DFT results

With PET-OMat-S (machine-learned potential), we obtain for Ta3ZrTi2N6 (P4/mmm) a unit cell volume (12 atoms) of 128.0 Å³.

Calculations on orthorhombic NbVO4 (Cmmm, orthorhombic) with PBEsol yield a unit cell volume (Z = 2) of 129.2 Å³ and a volume per atom of 10.77 Å³.

Calculations on Ag3PO4 (P-43n) with r2SCAN+D3 yield a unit cell volume of 214.6 Å³, a number of atoms in the cell of 16 and a volume per atom of 13.41 Å³.

Calculations on tetragonal HfTi2GaB (P4/mmm, tetragonal) with HSE06 yield a unit cell volume of 81.06 Å³, a number of formula units Z of 1 and a volume per atom of 16.21 Å³.

With r²SCAN, we obtain for orthorhombic Zr4NbO10 (Immm, orthorhombic) a unit cell volume (Z = 2) of 325.3 Å³ and a volume per atom of 10.84 Å³.

Calculations on Hf3Zr2C2 (P21/m) with r²SCAN yield a unit cell volume (Z = 4) of 485.8 Å³.

Calculations on rhombohedral CoTiAl2 (R3m, rhombohedral) with PET-OMat-S (machine-learned potential) yield a unit cell volume (hexagonal axes, Z = 3) of 176.0 Å³.

With r2SCAN+rVV10, we obtain for monoclinic BaPt2SnBi (P2_1/m, monoclinic) a unit cell volume of 249.0 Å³, a number of formula units Z of 2 and a volume per atom of 24.90 Å³.

With PBEsol, we obtain for monoclinic In6Se7 (P2_1/m, monoclinic) a unit cell volume (26 atoms) of 652.9 Å³ and a volume per atom of 25.11 Å³.

Calculations on cubic Ti3Mn3C (Fd-3m, cubic) with r²SCAN yield a unit cell volume (112 atoms) of 1513 Å³.

Calculations on tetragonal AlRuO4 (I4_1md, tetragonal) with r²SCAN yield a unit cell volume (24 atoms) of 234.7 Å³.

With r²SCAN, we obtain for tetragonal Ra2BaTiO5 (P4/mmm, tetragonal) a unit cell volume of 157.4 Å³ and a number of atoms in the cell of 9.

With r²SCAN, we obtain for monoclinic Sc3IrSi3 (C2/m, monoclinic) a unit cell volume of 486.6 Å³, a number of formula units Z of 4 and a volume per atom of 17.38 Å³.

Calculations on hexagonal Y3AuZn2Ga3 (P-62m, hexagonal) with MACE-MPA-0 (machine-learned potential) yield a unit cell volume of 184.7 Å³, a number of atoms in the cell of 9 and a volume per atom of 20.53 Å³.

Calculations on rhombohedral NaTiS2 (sodium titanium disulfide) (R-3m, rhombohedral) with PBE yield a unit cell volume (hexagonal axes) of 219.2 Å³, a number of formula units Z of 3 and a volume per atom of 18.27 Å³.

Calculations on lithium strontium hexafluoroaluminate (LiSAF) with r²SCAN yield a unit cell volume of 228.2 Å³, a number of atoms in the cell of 18 and a volume per atom of 12.68 Å³.

With rVV10, we obtain for monoclinic GeSeTe (C2/m, monoclinic) a unit cell volume of 358.6 Å³ and a number of formula units Z of 4.

With r²SCAN, we obtain for rhombohedral Sn2Bi (R-3m, rhombohedral) a unit cell volume (hexagonal axes) of 658.3 Å³ and a number of atoms in the cell of 18.

With r²SCAN, we obtain for K2TaNbO6 (R3m) a unit cell volume (hexagonal axes) of 386.0 Å³ and a number of formula units Z of 3.

Calculations on InP (indium monophosphide) with GFN1-xTB (tight binding) yield a unit cell volume of 213.3 Å³ and a number of formula units Z of 4.

With r²SCAN, we obtain for rock salt columbium carbide a unit cell volume of 90.00 Å³ and a number of formula units Z of 4.

Calculations on tetragonal Mn3Co4Ga (I4/mmm, tetragonal) with SevenNet-l3i5 (machine-learned potential) yield a unit cell volume (16 atoms) of 188.2 Å³.

With r2SCAN+rVV10, we obtain for rhombohedral KPuSe2 (R-3m, rhombohedral) a unit cell volume (hexagonal axes) of 360.5 Å³, a number of formula units Z of 3 and a volume per atom of 30.04 Å³.

With r2SCAN+rVV10, we obtain for RhAuBi4 (C2/m) a unit cell volume (Z = 4) of 620.4 Å³ and a volume per atom of 25.85 Å³.

Calculations on tetragonal Fe2Pt3Pd3 (P4mm, tetragonal) with EAM (force field) yield a unit cell volume (8 atoms) of 111.1 Å³.

Calculations on cubic distrontium silicide (Fm-3m, cubic) with LDA yield a unit cell volume of 415.3 Å³ and a number of atoms in the cell of 12.

With MACE-MPA-0 (machine-learned potential), we obtain for CGeSi3 (C2/m) a unit cell volume of 329.7 Å³, a number of formula units Z of 4 and a volume per atom of 16.48 Å³.

With r²SCAN, we obtain for orthorhombic Cr2C (dichromium carbide) (Pnnm, orthorhombic) a unit cell volume of 58.03 Å³ and a number of atoms in the cell of 6.

Calculations on orthorhombic YScS3 (Cmcm, orthorhombic) with r2SCAN+rVV10 yield a unit cell volume (Z = 4) of 409.6 Å³.

With r²SCAN, we obtain for orthorhombic TiAlCoCu2 (Cmcm, orthorhombic) a unit cell volume (Z = 4) of 250.9 Å³.

Calculations on trigonal CoAuPd4Sn6 (P-3m1, trigonal) with r²SCAN yield a unit cell volume (12 atoms) of 239.8 Å³.

Calculations on KIr4Zn2As2 (P4/mmm) with r²SCAN yield a unit cell volume (Z = 1) of 161.7 Å³ and a volume per atom of 17.97 Å³.